DFT results

Calculations on Ba 3d in orthorhombic BaCu3InS4 (Ama2) (reference: barium, in space group 229) with DFT (r2SCAN) yield a core-electron binding energy (CEBE) measured from the VB top of 780.03 eV, a core-level ΔEb of -0.47 eV, an initial-state core-level shift of -1.76 eV and a relaxation contribution to the binding energy shift of 1.29 eV. With hybrid DFT (HSE06), we obtain for Ba 3d5/2 in orthorhombic Ba2CuO3 (Immm) a core-electron binding energy (CEBE) measured from the VB top of 773.69 eV. Calculations on Nb 3d5/2 in orthorhombic La3NbO7 (Cmcm) with hybrid DFT (HSE06) yield a core-electron binding energy (CEBE) measured from the VB top of 203.21 eV. With DFT (r2SCAN), we obtain for the Si 2p core level of β-Sr2SiO4 (P21/c) (reference: silicon, in space group 227) a core-electron binding energy (CEBE) measured from the VB top of 98.78 eV, a core-level ΔEb of -0.01 eV, an initial-state core-level shift of -2.16 eV and a relaxation contribution to the binding energy shift of 2.16 eV. Calculations on N 1s in rhombohedral KPO2NH (R-3) (reference: TiN, in space group 225) with DFT (r2SCAN) yield a core-electron binding energy (CEBE) measured from the VB top of 396.74 eV, a core-level ΔEb of -0.43 eV, an initial-state core-level shift of -3.01 eV and a relaxation contribution to the binding energy shift of 2.57 eV. Calculations on P 2p in orthorhombic zinc hypophosphite (Pmma) (reference: CoP, in space group 62) with DFT (r2SCAN) yield a core-electron binding energy (CEBE) measured from the VB top of 130.48 eV, a core-level ΔEb of 0.98 eV, an initial-state core-level shift of -1.80 eV and a relaxation contribution to the binding energy shift of 2.78 eV. Calculations on Si 2p in 6H-silicon carbide (reference: silicon, in space group 227) with DFT (r2SCAN) yield a core-electron binding energy (CEBE) measured from the VB top of 99.12 eV, a core-level ΔEb of 0.33 eV, an initial-state core-level shift of -0.49 eV and a relaxation contribution to the binding energy shift of 0.82 eV. Calculations on O 1s in monoclinic AuAsO4 (C2/c) with hybrid DFT (HSE06) yield a core-electron binding energy (CEBE) measured from the VB top of 527.81 eV.